- Ba2RuIrSi2 (P-4m2, no. 115): r2SCAN+rVV10 imaginary part of the dielectric constant due to interband transitions at 0.5 eV 11, imaginary part of the dielectric constant due to interband transitions at 0.75 eV 17, imaginary part of the dielectric constant due to interband transitions at 1 eV 16, imaginary part of the dielectric constant due to interband transitions at 1.25 eV 19, imaginary part of the dielectric constant due to interband transitions at 1.5 eV 15, imaginary part of the dielectric constant due to interband transitions at 2 eV 7.9